DFT results

hexagonal CuY<sub>3</sub>GeS<sub>7</sub> (space group P6<sub>3</sub>, hexagonal), Al<sub>Ge</sub> center, at the chemical potential limit most favorable to the defect
functional: r2SCAN with HSE06 band edges
remark: further charges may be stable
formation energy (E<sub>F</sub> = E<sub>g</sub>/2): -0.18 eV